Task: estimate the HSE06 with spin–orbit coupling result for electrons in RbCuC2 (P42/mmc).
Answer: Seebeck coefficient S at T = 600 K and doping concentration 1e+18 cm⁻³ -530 μV/K, Seebeck coefficient S at T = 600 K and doping concentration 1e+19 cm⁻³ -338 μV/K, Seebeck coefficient S at T = 600 K and doping concentration 1e+20 cm⁻³ -189 μV/K and Seebeck coefficient S at T = 600 K and doping concentration 1e+21 cm⁻³ -83 μV/K

Task: estimate the r2SCAN with HSE06 band edges result for the H_{i} defect in NaHf2(AsO4)3 (R-3c) (at the chemical potential limit most favorable to the defect).
Answer: E_form (EF at midgap) 0.97 eV

Task: estimate the r2SCAN+U and HSE06 result for MgTi2VO6 (R3) (remark: signs depend on the cell's orientation).
Answer: e11 component of the piezoelectric stress tensor 0.39 C/m2, e14 component of the piezoelectric stress tensor 0.11 C/m2, e15 component of the piezoelectric stress tensor 2.36 C/m2, e22 component of the piezoelectric stress tensor 0.68 C/m2, e31 component of the piezoelectric stress tensor 0.92 C/m2 and e33 component of the piezoelectric stress tensor 1.81 C/m2

Task: estimate the r2SCAN meta-GGA result for BaAg2 (P6/mmm).
Answer: resistivity ρ at 300 K 14 μΩ cm